Simulation summary

Q: What does r²SCAN give for α-lithia?
A: The volume of the conventional unit cell is 95.62 Å³ and the number of formula units Z is 4.

Task: estimate the r²SCAN result for NiZnAs (F-43m).
Answer: unit-cell volume 177.0 Å³ and number of atoms in the cell 12

Task: estimate the r²SCAN result for Ba3CaO4 (Cmmm, #65).
Answer: unit cell volume 310.8 Å³ and number of formula units Z 2

Task: estimate the GGA-PBE result for BaP2 (P6/mmm, #191).
Answer: unit-cell volume (Z = 1) 74.39 Å³

Q: What does r²SCAN give for BaPd2GeAs (I4/mmm, #139)?
A: The unit cell volume (Z = 4) is 421.4 Å³ and the volume per atom is 21.07 Å³.

Task: estimate the GGA-PBEsol result for Pd2LiSn (Fm-3m, #225).
Answer: unit cell volume (Z = 4) 244.5 Å³

Q: What does r²SCAN give for Cs4Co2Se3SF2 (Cm, #8)?
A: The unit cell volume (Z = 2) is 572.3 Å³.

Q: What does PET-MAD-S 1.6 (machine-learned potential) give for InGaTe2 (I222)?
A: The volume of the conventional unit cell (16 atoms) is 495.4 Å³ and the volume per atom is 30.96 Å³.